Computed values

Calculations on A15 Mo3Sn with PBEsol+DMFT yield an electronic specific heat coefficient Cel/T of 6.516 mJ/(mol K²).

With DFT (r2SCAN), we obtain for CuAuSn6 in C2/m an E_hull of 104 meV per atom, an atomisation energy per atom of 3.30 eV atom⁻¹, a density of states at the Fermi level of 0.47 per eV per atom, a bare electronic specific heat coefficient γ of 8.80 mJ/(mol K²), a ρ of 7.61 g/cm3 and a spin-orbit-corrected formation energy per atom of 0.057 eV atom⁻¹.

Calculations on Co8Ge2B3 in Pmmn with DFT (r2SCAN) yield an E_hull of 69 meV per atom, an atomisation energy per atom of 5.03 eV atom⁻¹, a density of states at the Fermi level of 0.44 per eV per atom, a bare electronic specific heat coefficient γ of 13.5 mJ/(mol K²) and a ρ of 8.42 g/cm3.

Calculations on CaIn7 in Fm-3m with DFT (r2SCAN) yield an atomisation energy per atom of 2.55 eV atom⁻¹, a density of states at the Fermi level of 0.50 per eV per atom, a bare electronic specific heat coefficient γ of 9.44 mJ/(mol K²) and a ρ of 6.70 g/cm3.